DFT (r2SCAN) run on Ga4GeSb2Te (I-42m) finished: cell volume = 443.2 Å³, number of atoms in the cell = 16
DFT (r2SCAN) run on orthorhombic BaCuScS3 (#63) finished: cell volume = 513.6 Å³, number of atoms in the cell = 24